Calculated properties

r²SCAN+rVV10 gives C12H14ClN4O7Re (P-1) a closest N–H contact distance of 1.02 Å, a closest C–H contact distance of 1.08 Å, a closest C–N contact distance of 1.15 Å, a closest C–O contact distance of 1.16 Å, a closest O–Cl contact distance of 1.44 Å and a closest Re–C contact distance of 1.91 Å.
PBEsol gives the (001) surface of Ta5Mo2 (C2/m) (7.2 Å film) a near-Fermi-level density of states (DOS, window half-width ≈ 0.2 eV) of 1.110 states/eV per atom.
r2SCAN gives NaCdInBr4 (Pnma, #62) a ρ_calc of 4.48 g/cm3, a decomposition energy (negative if stable) of 12 meV atom⁻¹ and an energy of cohesion of 2.59 eV/atom.
r2SCAN gives MgAg2Sn (P4/mmm, #123) an interband imaginary permittivity ε″ at 0.5 eV of 63, an interband imaginary permittivity ε″ at 0.75 eV of 35, an interband imaginary permittivity ε″ at 1 eV of 25, an interband imaginary permittivity ε″ at 1.25 eV of 16, an interband imaginary permittivity ε″ at 1.5 eV of 14 and an interband imaginary permittivity ε″ at 2 eV of 31.
r2SCAN predicts that Na4NpO5 (I4/m, #87) (at 300 K) has a lattice thermal conductivity (kL) of 6.2 W/m-K, an isotopically pure lattice thermal conductivity of 6.2 W/m-K, a phonon thermal conductivity κph in grains of size 100 nm of 3.7 W/m-K, a lattice thermal diffusivity of 2.3 mm²/s, a CV of 2.69 MJ/(m³ K) and a heat-capacity-weighted anharmonic linewidth (% of frequency) of 2.9.
PBEsol+DMFT gives Cu3Au-type Ni3Mn a calculated band gap Eg of 0.0 eV. As measured, it has a band gap of 0 eV (ordered fcc, metallic, no gap).
r2SCAN gives NiRhGe2 (Pmc21, #26) a modulus of rigidity of 69.7 GPa, a Young's modulus of 183 GPa, a lateral contraction ratio ν of 0.31, a ρ_calc of 8.96 g/cm3, a B of 159 GPa and a universal anisotropy factor AU of 1.8.
r2SCAN gives IrSi3P3 (P1, #1) a cohesive energy per atom with spin-orbit coupling (SOC) of 4.77 eV/atom.
r2SCAN gives the (110) surface of Mg(BF4)F (C2/c) (ending in half a plane of F over B, half a plane of F and 2 F, from the bulk band edges) a surface electron affinity of 2.5 eV.
r²SCAN+U predicts that Li4CoRuO6 (C2, #5) has a formation energy from the elements of -1.8 eV/atom.
r2SCAN gives a (10-10)-oriented surface of KCuTe (P63/mmc, #194) a surface formation energy of 0.4 J/m^2.
HSEsol predicts that Y2Ni2O7 (Fd-3m, #227) has a calculated Eg^dir of 1.93 eV, a ρ_calc of 5.96 g/cm3 and a decomposition energy (negative if stable) of 102 meV atom⁻¹.
r²SCAN+rVV10 gives AuSn(10-11) on top of Mo3Al2C(100) an ideal work of separation (W_sep) of 2.67 J/m^2, a minimum distance across the interface d_min of 2.27 Å and a ΔΦ (AuSn relative to Mo3Al2C) of 0.0854 eV.
EV93 gives Ir2BC (P-6m2, #187) a near-Fermi-level density of states (DOS, window half-width ≈ 0.4 eV) of 0.443 states/eV per atom.
r2SCAN predicts that amorphous Si-La-Sc-O-N (cation ratio Si:La:Sc = 54:38:8, N/(N+O) = 0.22) (remark: a learned potential made the glass) has a per-atom formation energy of -2.862 eV/atom.
r²SCAN+rVV10 gives PdAuBi6 (R-3, #148) an asymmetry parameter of the electric field gradient at Pd of 0.00, an EFG tensor eigenvalue Vzz for Bi of -19.5 ×10²¹ V/m² and an asymmetry parameter of the electric field gradient at Bi of 0.54.
r²SCAN+rVV10 predicts that Ru(HF2)F4 (P-1, #2) has an electron effective mass along a direction 10° from [101] of 42 m₀.
r2SCAN predicts that Cu2(AsO4)Cl (P21/m, #11) (at 300 K) has a lattice thermal conductivity (kL) of 3.1 W/m-K, an isotopically pure lattice thermal conductivity of 3.1 W/m-K, a phonon thermal conductivity κph in grains of size 100 nm of 2.4 W/m-K, a lattice thermal diffusivity of 1.3 mm²/s, a CV of 2.32 MJ/(m³ K) and a heat-capacity-weighted anharmonic linewidth (% of frequency) of 3.4.
r²SCAN+rVV10 gives In4Se3S2 (C2/m, #12) a stiffness matrix element C44 of 27.9 GPa, a stiffness matrix element C55 of 21.2 GPa, a stiffness matrix element C66 of 33.4 GPa, a stiffness matrix element C15 of -0.8 GPa, a stiffness matrix element C25 of 0.1 GPa and a stiffness matrix element C35 of 6.6 GPa.
r2SCAN predicts that ScTaFeRu (P4mm, #99) has a largest sphere-integrated spin magnetic moment of 1.10 μB.
r²SCAN+rVV10 gives BaTiN2 (P4/nmm, #129) a ρ_calc of 5.61 g/cm3, a decomposition energy (negative if stable) of -118 meV atom⁻¹ and an energy of cohesion of 5.78 eV/atom.
r2SCAN gives SrZn(AsO4)(OH) (P212121) an energy separation ΔE to the next valence band of 0.00 eV.
r²SCAN+U shifted to the HSE06 gap predicts that Na2VOF4 (C2/c) has a direct absorption edge (α = 1 μm⁻¹) of 4.41 eV, a calculated absorption edge offset above Eg of 0.07 eV, a direct absorption edge (α = 10 μm⁻¹) of 6.84 eV, a direct absorption coefficient at 589 nm of 0.00 per μm and an ideal solar cell efficiency η (thickness L = 0.5 μm, direct absorption) of 0.0 %.
r²SCAN+rVV10 gives HgZnTe2 (Pna21) (at 300 K) an intragrain lattice thermal conductivity along a for a grain size of 100 nm of 0.52 W/m-K, a single-grain lattice thermal conductivity κl (b axis, 100 nm grain) of 0.59 W/m-K and a κL along c in a single 100 nm grain of 0.60 W/m-K.
r²SCAN+U gives AgNiTc2O8 (C2/m) a Bader volume averaged over Ag sites of 17.8 Å^3, a Bader volume averaged over Ni sites of 8.7 Å^3, a Bader volume averaged over Tc sites of 11.7 Å^3 and a Bader volume averaged over O sites of 15.3 Å^3.
LDA gives Ti2AgAl3 (Cmmm) a formation energy from the elements of -0.4 eV/atom.
r²SCAN+U predicts that Cu2MnTi3(PO4)6 (P1, #1) has a Bader volume averaged over Cu sites of 12.3 Å^3, a Bader volume averaged over Mn sites of 7.7 Å^3, a Bader volume averaged over Ti sites of 6.7 Å^3, a Bader volume averaged over P sites of 2.8 Å^3 and a Bader volume averaged over O sites of 15.2 Å^3.
r²SCAN+D3(BJ)-ATM predicts that TiTa2VS8 (P2/m, #10) has a calculated band gap Eg of 0.0 eV.
r²SCAN+rVV10 gives GaSn4Te5 (Immm, #71) a D(EF) of 0.34 per eV per atom.
r2SCAN gives the (110) surface of Bi12TiO20 (I23) a surface formation energy of 0.5 J/m^2.
r2SCAN predicts that Au7InGe2 (I4/mmm) has a volume per atom of 19 A^3/atom.
LDA predicts that Hf8Ga2SiGe (P422, #89) has a calculated band gap Eg of 0.0 eV.